Computed values

C30H32N6O2 (No. 2) | r2SCAN+rVV10 | electron effective mass 4.80 m0
O2Rb3S2V (No. 42) | r2SCAN+rVV10 | electron effective mass 2.10 m0
Ca2Cd3O5 (No. 12) | r2SCAN | electron effective mass 0.27 m0
Al4GaN5 (No. 166) | r2SCAN | electron effective mass 0.44 m0